Simulation summary

Crystal & Space group & System & Method & Result \\
\hline
NbW$_{4}$Ta$_{3}$ & Pmm2, #25 & - & r2SCAN & volume per atom 17 Å^3/atom \\
Ag2Al2TeS3 & C2 & Te on Al's site & r²SCAN with HSE06 band edges & E(0/+) - E$_{VBM}$ 1.13 eV; E$_{CBM}$ - E(0/+) 1.46 eV; E(−/0) - E$_{VBM}$ 1.52 eV; E$_{CBM}$ - E(−/0) 1.07 eV; E(2−/−) - E$_{VBM}$ 2.26 eV; E$_{CBM}$ - E(2−/−) 0.33 eV \\